First-principles data

compound & symmetry & theory & result \\
\hline
Ba3CeU2O9 & P3m1, trigonal & r2SCAN+U & conventional cell volume 269.7 Å³; number of formula units Z 1; volume per atom 17.98 Å³ \\
La8Mo8O35 & P-1, triclinic & r2SCAN+U & unit cell volume 703.3 Å³; number of atoms in the cell 51; volume per atom 13.79 Å³ \\
Ag & Fm-3m & DFT (PBE) & unit cell volume 71.27 Å³; number of atoms in the cell 4 \\
Cs2KNb3O9 & P3m1 & PET-OMat-S (machine-learned potential) & conventional cell volume (Z = 1) 228.5 Å³ \\
BaPtBiO6 & P312 & DFT (r2SCAN) & conventional cell volume (9 atoms) 148.0 Å³ \\
SrAlH4Cl & P3m1, trigonal & DFT (r2SCAN) & unit cell volume (7 atoms) 98.98 Å³ \\
Mg5HgS2Se2Te2 & P1, triclinic & DFT (r2SCAN) & cell volume V (12 atoms) 332.6 Å³ \\
Sc2CF2 & R-3m, rhombohedral & SevenNet-l3i5+D3(BJ) (machine-learned potential) & unit-cell volume (hexagonal axes, 15 atoms) 191.3 Å³ \\